Within GGA-PBEsol, antiperovskite Ba3SnO (Pm-3m) is found to have a unit cell volume of 156.4 Å³ and a number of atoms in the cell of 5. MnLaB4 (Pbam, No. 55) was studied in r²SCAN, where its unit cell volume equals 264.2 Å³, its number of atoms in the cell equals 24 and its volume per atom equals 11.01 Å³. Within GGA-PBEsol, Hg4CdMgSe2Te4 (C2, No. 5) (remark: doubtful: it relaxed to a cell whose proportions differ from the given one's by over 8%) is found to have a unit cell volume of 681.4 Å³, a number of atoms in the cell of 24 and a volume per atom of 28.39 Å³. SrCdZnSi2 (I-4m2) was studied in WC, where its unit cell volume (Z = 2) equals 203.6 Å³. Within r2SCAN+rVV10, SnMg3Cs2P4 (Cm, No. 8) is found to have a unit cell volume of 552.4 Å³ and a number of formula units Z of 2. GaV2 (I4/mmm, No. 139) was studied in r2SCAN+D3(BJ), where its unit cell volume (Z = 2) equals 80.62 Å³ and its volume per atom equals 13.44 Å³. spinel Ga2ZnO4 (Fd-3m, No. 227) was studied in r2SCAN+rVV10, where its unit cell volume (Z = 8) equals 573.2 Å³. Within HSE, Zn2Mg5O7 (Cmc2_1, No. 36) is found to have a unit cell volume of 663.0 Å³ and a number of formula units Z of 4.